Computed values

Ti2NbSi2 (P4/mbm) by PBEsol+DMFT at 600 K with a fixed double counting → magnetic-ion character at the poorer band edge in DMFT, set to 0 if gapless or if a wide band determines the gap 0.00 %, electronic heat capacity coefficient by DMFT 6.30 mJ/(mol K²)
Dy4NiIn (F-43m) by PBEsol+DMFT at 600 K with a fixed double counting (remark: 4f levels left out) → magnetic-ion character at the poorer band edge in DMFT, set to 0 if gapless or if a wide band determines the gap 0.00 %, electronic heat capacity coefficient by DMFT 14.16 mJ/(mol K²)
TiNb3Se6 (P6322), double counting: fixed, bands: pbesol, kelvin: 600 by PBEsol+DMFT at 600 K with a fixed double counting → magnetic-ion character at the poorer band edge in DMFT, set to 0 if gapless or if a wide band determines the gap 0.00 %, electronic heat capacity coefficient by DMFT 100 mJ/(mol K²)
FeB3 (P21/m) by r²SCAN+DMFT at 600 K with a fixed double counting → magnetic-ion character at the poorer band edge in DMFT, set to 0 if gapless or if a wide band determines the gap 0.00 %, electronic heat capacity coefficient by DMFT 9.2 mJ/(mol K²)
Ti2ReIr (P4/mmm) by r²SCAN+DMFT at 600 K with a fixed double counting → magnetic-ion character at the poorer band edge in DMFT, set to 0 if gapless or if a wide band determines the gap 0.00 %, electronic heat capacity coefficient by DMFT 2.0 mJ/(mol K²)
D022 VAl3 (I4/mmm) by r²SCAN+DMFT at 600 K with a fixed double counting → magnetic-ion character at the poorer band edge in DMFT, set to 0 if gapless or if a wide band determines the gap 0.00 %, electronic heat capacity coefficient by DMFT 2.12 mJ/(mol K²)
L12 Ni3Pt (Pm-3m) by r²SCAN+DMFT at 600 K with a fixed double counting → magnetic-ion character at the poorer band edge in DMFT, set to 0 if gapless or if a wide band determines the gap 0.00 %, electronic heat capacity coefficient by DMFT 29.6 mJ/(mol K²)
TiCN2 (P2/c), double counting: fixed, bands: r2scan, kelvin: 600 by r²SCAN+DMFT at 600 K with a fixed double counting → magnetic-ion character at the poorer band edge in DMFT, set to 0 if gapless or if a wide band determines the gap 0.00 %, electronic heat capacity coefficient by DMFT 4 mJ/(mol K²)